SrPo [Fm-3m], temperature: 300 by Boltzmann equation in PET-MAD, on a structure that the potential relaxed and DFT didn't -> mean lattice thermal conductivity at 300 K by the Boltzmann equation in a learned potential 6.02 W/(m K), lattice thermal conductivity in its best direction at 300 K by the Boltzmann equation in a learned potential 6.02 W/(m K), lattice thermal conductivity in its worst direction at 300 K by the Boltzmann equation in a learned potential 6.02 W/(m K), ratio of the best direction's lattice thermal conductivity to the worst's at 300 K by the Boltzmann equation in a learned potential 1.00, mean lattice thermal conductivity with one isotope of each element at 300 K by the Boltzmann equation in a learned potential 6.02 W/(m K), mean width of the phonons, as a share of their frequency, at 300 K by the Boltzmann equation in a learned potential 1.60 %
ZnSiAsP [I212121], point defect As(P), at the chemical potential limit most favorable to the defect by r2SCAN with HSE06 band edges -> formation energy with Fermi level at valence band top (charge 0) 0.03 eV
Hf2TaPtSi4 [Pmm2] by MS2 -> calculated band gap 0.0 eV
ScPt2Al [Pmmm] by DFT (r2SCAN) -> field gradient Vzz (Sc) 2.94 ×10²¹ V/m², field gradient's asymmetry (Sc) 0.80, quadrupole coupling size (Sc) 15.6 MHz, highest NQR line (Sc) 3.12 MHz, field gradient Vzz (Al) -0.15 ×10²¹ V/m², field gradient's asymmetry (Al) 0.79
SrI2 [Pnma] by r2SCAN+rVV10 -> electron density of states mass 0.73 m_e, effective density of conduction states at 300 K 1.6e+19 per cm³, distance to the next conduction band 0.20 eV, hole mass 1.4 m_e, hole density of states mass 1.9 m_e, effective density of valence states at 300 K 6.4e+19 per cm³
Sc6NiPt5 intermetallic [Cmmm] by DFT (r2SCAN) -> unscreened plasma energy of free electrons 6.26 eV, least unscreened plasma energy over polarisations 6.18 eV, lowest plasmon 12.31 eV, plasmonic quality −ε1/ε2 at 633 nm 0.74, sunlight absorbed by an opaque piece 36 %, daylight through a 10 nm film 52 %
lithium lanthanum copper fluoride (Li4LaCu3F12) [Im-3] by r2SCAN+U -> states at the Fermi level per eV per atom of its element (La 5d) 0.077, states at the Fermi level per eV per atom of its element (La 4f) 0.016, states at the Fermi level per eV per atom of its element (Cu 3d) 4.04, states at the Fermi level per eV per atom of its element (F 2p) 0.23
magnesium tin oxide (Mg6SnO8) [Fm-3m], neutral point defect V(O), Wyckoff position 24e at (0.24, 0, 0), O-rich limit by DFT (r2SCAN) -> defect formation energy 5.3 eV
Ag9InSn2 intermetallic [P-6m2], under biaxial strain of -1.5% in the (0001) plane by PET-OMat-S (machine-learned potential) -> volume 19 Å³/atom
C49 TiSi2, under biaxial strain of +2% in the (100) plane by SevenNet-0 (machine-learned potential) -> lowest optical phonon at the zone centre (negative if imaginary) 109.1 cm⁻¹
hafnium carbide (Hf3C2) [C2/m] by DFT (r2SCAN) -> net moment 0.0 μB/atom
iron germanide (Fe3Ge2) [R-3m] by DFT (r2SCAN) -> largest atomic moment 2.46 μB, magnetisation 0.00 T, size of the spin polarisation at Fermi level 0.00 %, lead of parallel spins over the best other order -7 meV per magnetic atom; vs lab value: Fe1.5Ge (alloy, Ni2In type, P63/mmc): saturation moment per atom = 0.84 μB
Sc5HfPd4 intermetallic [P4/mmm] by DFT (r2SCAN) -> calculated band gap with spin-orbit coupling 0.00 eV
gadolinium tantalum oxide (GdTa3O9) [P-1] by r2SCAN shifted to the HSE06 gap -> onset of direct absorption at 1 per μm 4.74 eV, calculated onset above band gap 0.40 eV, onset of direct absorption at 10 per μm 5.06 eV, direct absorption at 589 nm 0.00 per μm, efficiency of an ideal solar cell 0.5 μm thick by direct absorption 0.0 %
barium iridium boride (BaIrB) [Cmce] by DFT (r2SCAN) -> permittivity at 633 nm (ε1) 4.6, permittivity at 633 nm (ε2) 13
V2O3(SeO4)2 [C2/c], at a temperature of 600 K by DFT (r2SCAN) -> lattice thermal conductivity within one 100 nm grain (a) 1.9 W/(m K), lattice thermal conductivity within one 100 nm grain (b) 1.3 W/(m K), lattice thermal conductivity within one 100 nm grain (c) 1.5 W/(m K)
Li2RaGeSe4 [I-42m], (001) plane strained biaxially by +1.6%, remaining dimensions unchanged by PET-MAD-S 1.6 (machine-learned potential) (remark: without LO-TO splitting) -> top optical phonon 262 cm-1
strontium copper scandium sulfide (SrCuScS3) [Cmcm], hole carriers by r2SCAN + spin-orbit coupling (remark: The undoped crystal's own electrons and holes change the coefficient by 10 μV/K or more up to 10¹⁸ per cm³ at 900 K, and the second set's often at heavier doping and lower temperature too. Those values hang on the gap, and on giving electrons and holes the same relaxation time. r2SCAN usually makes a gap too narrow) -> Seebeck coefficient at 900 K (doping 1e+18 per cm³) 674 μV/K, Seebeck coefficient at 900 K (doping 1e+19 per cm³) 500 μV/K, Seebeck coefficient at 900 K (doping 1e+20 per cm³) 307 μV/K, Seebeck coefficient at 900 K (doping 1e+21 per cm³) 139 μV/K
TaFeGe [Pnma] by DFT (r2SCAN) -> bulk modulus 185 GPa
anti-ThCr2Si2-type Er2BiO2 [I4/mmm] by DFT (r2SCAN) -> wavelength (dip in reflectance) 500 nm, reflectance (dip in reflectance) 9 %
Ru2CuAl intermetallic [P4/mmm] by LAK -> density of states within about 0.2 eV of the Fermi level 0.771 states/eV per atom
ordered In0.8Al0.2Sb [I-4m2] by PET-OMat-S+D3(BJ) (machine-learned potential) -> lowest optical phonon at the zone centre (negative if imaginary) 29.00 cm⁻¹
Bi(01-12) grown on CuNbO3(110) by r2SCAN+rVV10 -> shortest distance across 2.81 Å, interface dipole -0.64 eV
ScSbS3 [Pnma] by DD-r2SCANH with spin-orbit coupling -> calculated band gap 2.2 eV
silver uranium chloride (Ag5UCl12) [P-1] by r2SCAN+rVV10 -> spin polarisation of current -81 %
copper tin tungsten sulfide (Cu6SnWS8) [F-43m] by hybrid DFT (HSE06) -> calculated band gap with spin-orbit coupling 1.59 eV
amorphous Ta–Mg–Si–Hf–O (17.2 at.% Ta, 9.8 at.% Mg, 4 at.% Si, 2.7 at.% Hf and 66.3 at.% O) by r2SCAN+rVV10 (remark: a learned potential made the glass) -> density 6.367 g/cm³, Young's modulus 99.754 GPa, mean coordination of the cations 5.362, mean bond length 1.969 Å, formation energy -3.068 eV/atom
Bi2TeO6 [P21/c], point defect Te(i) by r2SCAN with HSE06 band edges (remark: further charges may be stable) -> transition level above valence band (+4/+2) 2.14 eV, transition level below conduction band (+4/+2) 2.78 eV, transition level above valence band (+2/+1) 2.67 eV, transition level below conduction band (+2/+1) 2.25 eV, transition level above valence band (+1/0) 2.89 eV, transition level below conduction band (+1/0) 2.03 eV
potassium beryllium titanium sulfide (KBeTiS3) [Cmcm] by DFT (r2SCAN) -> magnetisation 0.096 T, spin polarisation at Fermi level 100 %
LuCrO4Cl [C2/m] by DFT (r2SCAN) -> quadrupole coupling size (Cr) 12.5 MHz, highest NQR line (Cr) 6.49 MHz, field gradient Vzz (Cl) 5.15 ×10²¹ V/m², field gradient's asymmetry (Cl) 0.43, quadrupole coupling size (Cl) 10.2 MHz, highest NQR line (Cl) 5.24 MHz
titanium gallium nitride (Ti2GaN) [P63/mmc], point defect Bi(Ti), 1-in-16 replacement by PET-MAD-S 1.6 (machine-learned potential) -> substitution energy 5.4 eV
Tl3MnCr2S6 [C2/m] by DFT (r2SCAN) -> band centre from the Fermi level (filled shells, Cr 3d) -2.54 eV, electrons per atom (filled shells, S 3p) 4.7, band centre from the Fermi level (filled shells, S 3p) -3.24 eV